According to r²SCAN, Si (111) contacted by VP has an interface energy of 1.62 J/m².